Computed values

WSSe (P-3m1), nanosheet, 3-layer by MACE-MPA-0+D3(BJ) (machine-learned potential) => energy of cleavage 0.56 J/m²
In2SeS (P6_3mc), nanosheet, 3-layer by MACE-MPA-0+D3(BJ) (machine-learned potential) => energy of cleavage 0.28 J/m²
α-magnesium chloride, nanosheet, 2-layer by PBE+D3 => energy of cleavage 0.19 J/m²
Mn2P2As3Cl3 (P31m), nanosheet, 1-layer by rev-vdW-DF2 => energy of cleavage 0.53 J/m²
PtS2 (P-3m1), sheet, 2 layers by DFT-LDA => energy of cleavage 0.33 J/m²
1T-Sc2CCl2, nanosheet, 3-layer by rVV10 => energy of cleavage 0.32 J/m²
InSbSe3 (R3m), nanosheet, 2-layer by PBE+D3(BJ) => energy of cleavage 0.41 J/m²
In2Ga2Se3Te (Pm), nanosheet, 2-layer by PBEsol+D3(BJ) => energy of cleavage 0.50 J/m²
Sb4SeTe5 (C2/m), sheet, 1 layer by DFT-LDA => energy of cleavage 0.35 J/m²
3R-ZIS, nanosheet, 1-layer by r2SCAN+D3(BJ) => energy of cleavage 0.56 J/m²
bismuth(III) sulfide (R-3m), nanosheet, 1-layer by r2SCAN+rVV10 => energy of cleavage 0.27 J/m²
niobium diselenide (P6_3/mmc), nanosheet, 1-layer by PBE+D3(BJ) => energy of cleavage 0.56 J/m²